r2SCAN+rVV10 gives K4Sr2Sb2O (I4/mmm) a net magnetic moment per f.u. of 0.00 μB.
HSEsol predicts that HgBeS2 (I-42d, No. 122) has a net magnetic moment per f.u. of 0.00 μB.
r²SCAN predicts that NaAg2Be4Al3O10 (R-3m, No. 166) has a net magnetic moment per f.u. of 0.00 μB.
r2SCAN+rVV10 gives Na2CdTiS4 (I-4, No. 82) a net magnetic moment per f.u. of 0.00 μB.
r²SCAN predicts that LaMoRu4Ge3 (I4mm) has a net magnetic moment per f.u. of 0.00 μB.
r²SCAN gives Sc6Al4B9 (P3m1, No. 156) a net magnetic moment per f.u. of 0.00 μB.
HSE06 gives NiCo2TiO6 (R3, No. 146) (remark: another spin order may be lower) a net magnetic moment per f.u. of 2.0 μB.
r2SCAN+D4 predicts that Nb3Te2Br4 (C2/m, No. 12) has a net magnetic moment per f.u. of 0.00 μB.
PBE+U predicts that Cr2Mn2O7 (Fdd2) (remark: another spin order may be lower) has a net magnetic moment per f.u. of 12.00 μB.
r²SCAN predicts that B10O9N4 (P-6, No. 174) has a net magnetic moment per f.u. of 0.00 μB.
r²SCAN predicts that Pd5Bi2 (I-42d) has a net magnetic moment per f.u. of 0.00 μB.
r²SCAN gives SrZnS2 (P4/mbm) a net magnetic moment per f.u. of 0.00 μB.
r2SCAN+rVV10 gives YRhOsS5 (C2/m, No. 12) a net magnetic moment per f.u. of 0.00 μB.
r2SCAN+rVV10 predicts that K2SiH2F4 (Imm2, No. 44) has a net magnetic moment per f.u. of 0.00 μB.
PBE gives TaWAl (P3m1, No. 156) a net magnetic moment per f.u. of 0.00 μB.
r2SCAN+rVV10 gives hydrogen cyanide (HCN) (Imm2, No. 44) a net magnetic moment per f.u. of 0.00 μB.
r2SCAN+rVV10 predicts that LiAlV2S6 (C2, No. 5) has a net magnetic moment per f.u. of 0.00 μB.
r²SCAN predicts that Ba4MnO5 (Pmmn, No. 59) has a net magnetic moment per f.u. of 0.00 μB.
r²SCAN predicts that Ca4MnGe (P4/nmm, No. 129) has a net magnetic moment per f.u. of 0.00 μB.
optB88-vdW predicts that Sr2CoZnO2S2 (P3m1, No. 156) (remark: other calculations of this phase find no net moment) has a net magnetic moment per f.u. of 3.00 μB.
HSE06 predicts that lithium metaplumbate (Li2PbO3) (C2/c, No. 15) has a net magnetic moment per f.u. of 0.00 μB.
r²SCAN gives HfCoGa5 (P4/mmm, No. 123) a net magnetic moment per f.u. of 0.00 μB.
r²SCAN gives PdGa6 (Cmcm) a net magnetic moment per f.u. of 0.00 μB.
r²SCAN gives CuHg2GaTe4 (I-4, No. 82) a net magnetic moment per f.u. of 0.00 μB.
HSE06 gives TlInTeO6 (P321, No. 150) a net magnetic moment per f.u. of 0.00 μB.
PBE+U gives Ca2Ni9O13 (C2/m) a net magnetic moment per f.u. of 13.99 μB.
r²SCAN predicts that Al3Si2P3 (R3m, No. 160) has a net magnetic moment per f.u. of 0.00 μB.
HSE06 gives ZrGe7O16 (I-4, No. 82) a net magnetic moment per f.u. of 0.00 μB.
r2SCAN+D4 predicts that Hf(TeO3)F2 (P-1, No. 2) has a net magnetic moment per f.u. of 0.00 μB.
BLYP predicts that gamma-manganese sulfide (remark: not the ground state) has a net magnetic moment per f.u. of 4.99 μB.
r2SCAN+rVV10 gives NaClO4·H2O (C2/c, No. 15) a net magnetic moment per f.u. of 0.00 μB.
PBEsol predicts that FeCo2Zn3 (Cmmm, No. 65) (remark: another spin order may be lower) has a net magnetic moment per f.u. of 4.69 μB.